{"formula": "Pb2TiTaO6", "sg": "P4/mmm", "xc": "LDA", "unit cell volume (10 atoms) [Å³]": 123.4}
{"formula": "monoclinic B2S3", "sg": "P21/c", "xc": "PET-OMat (a learned potential that was trained on PBE), at its own relaxed structure and not DFT's", "volume of the conventional unit cell [Å³]": 1102, "number of formula units Z": 8}
{"formula": "PbCdI4", "sg": "Pnma", "xc": "r²SCAN+rVV10", "cell volume V [Å³]": 1013, "number of atoms in the cell": 24}
{"formula": "ZrBrCl", "sg": "P-3m1", "xc": "r²SCAN+D4", "unit cell volume (Z = 2) [Å³]": 141.7}
{"formula": "CdHgSSe", "sg": "P3m1", "xc": "PBE+D3(BJ)", "unit-cell volume [Å³]": 217.7, "number of formula units Z": 2}
{"formula": "Na2S", "sg": "P42/mnm", "xc": "r²SCAN+D3(BJ)", "cell volume [Å³]": 158.6, "number of formula units Z": 2}
{"formula": "Nb6IrNi", "sg": "Pm-3", "xc": "LDA", "cell volume [Å³]": 128.1, "number of atoms in the cell": 8}
{"formula": "BaTiP2", "sg": "R-3m", "xc": "r2SCAN", "cell volume (hexagonal axes, Z = 3) [Å³]": 273.4, "volume per atom [Å³]": 22.78}
{"formula": "Si7C", "sg": "Cm", "xc": "HSE06", "unit cell volume [Å³]": 276.8, "number of formula units Z": 2}
{"formula": "CuAsTe", "sg": "Pbcn", "xc": "r2SCAN", "cell volume [Å³]": 1782, "number of formula units Z": 24, "volume per atom [Å³]": 24.74}
{"formula": "dimorphite (As4S3)", "xc": "r²SCAN+rVV10", "unit cell volume [Å³]": 741.4, "number of formula units Z": 4}
{"formula": "HfWSn2Si4O16", "sg": "P-4m2", "xc": "PET-MAD-S 1.6 (machine-learned potential)", "unit cell volume (Z = 1) [Å³]": 255.0, "volume per atom [Å³]": 10.63}
{"formula": "MoPN", "sg": "P3m1", "xc": "r2SCAN", "conventional cell volume [Å³]": 36.81, "number of formula units Z": 1, "volume per atom [Å³]": 12.27}
{"formula": "zinc-blende PbSe", "xc": "r²SCAN+rVV10+SOC", "unit-cell volume [Å³]": 314.5, "number of formula units Z": 4}
{"formula": "LiTi3Cl8", "sg": "Cm", "xc": "r²SCAN+U+rVV10", "cell volume V (24 atoms) [Å³]": 530.2}
{"formula": "Ni3In2Se2 shandite", "xc": "rev-vdW-DF2", "unit cell volume (hexagonal axes, 21 atoms) [Å³]": 361.9}